Compound	Symmetry	Theory	Remark	Formation energy per atom [eV/atom]	measured
Sc2Pt3Ge2	Pbam	r2SCAN meta-GGA	-	-1.09	-
Ti$_{2}$HfSi$_{2}$	P4/mbm, no. 127	r2SCAN meta-GGA	-	-0.78	-
Zn$_{4}$MgS$_{3}$Se$_{2}$	R3m, no. 160	vdW-DF-cx	-	-0.91	-
HfTiNaTe$_{4}$	Cm, no. 8	SevenNet-0 (machine-learned potential)	-	-0.86	-
CrSr$_{2}$F$_{6}$	P4$_{2}$/mnm, no. 136	r2SCAN+U	-	-3.61	-
NbB	Fm$\bar{3}$m, no. 225	r2SCAN meta-GGA	-	-0.68	-
RuBa$_{2}$O$_{6}$	C2/m, no. 12	r2SCAN meta-GGA	-	-1.92	-
Co$_{4}$Ag	I4/m, no. 87	PET-OMat-S (machine-learned potential)	-	0.27	-
Si3P4	P63/m	r2SCAN+SOC	-	0.05	-
GaSr$_{2}$GeAs	P2$_{1}$/m, no. 11	r2SCAN+rVV10	-	-0.85	-
CrV$_{5}$As$_{4}$	P4/m, no. 83	GGA-PBE	-	-0.41	-
SnPaRb$_{2}$Se$_{4}$	P2/m, no. 10	r2SCAN+rVV10	-	-1.32	-
Be$_{4}$B	P4/nmm, no. 129	B3LYP	-	-0.06	formation enthalpy -18.8 kcal/mol (298 K)
Al$_{4}$RuLaSi$_{2}$	P4/mmm, no. 123	r2SCAN meta-GGA	-	-0.58	-
Sn$_{3}$Ti$_{5}$	P6$_{3}$/mcm, no. 193	TPSS	doubtful: it includes the strain energy of another functional's geometry	-0.41	-
W$_{3}$Hf$_{3}$Ge$_{2}$Si	P$\bar{6}$2m, no. 189	rMS-RPBEl	-	-0.45	-